Computed values

Al2Li in Fm-3m was studied in DFT (r2SCAN), where its lowest optical phonon at the zone centre (negative if imaginary) equals 202.6 cm⁻¹.
MoHfO4 in C2/m was studied in hybrid DFT (HSE06), where its calculated band gap equals 1.76 eV.
An oxygen interstitial in CaAs2O6 in P-31m (in the growth that favours it most) was studied in r2SCAN with HSE06 band edges (remark: further charges may be stable), where its formation energy with Fermi level at valence band top (charge +1) equals 1.61 eV, its formation energy with Fermi level at valence band top (charge 0) equals 3.33 eV and its formation energy with Fermi level at valence band top (charge -1) equals 8.28 eV.
Sn3Al3Rh4Ir2 in Pmmm was studied in DFT (r2SCAN), where its energy of formation equals -0.59 eV per atom.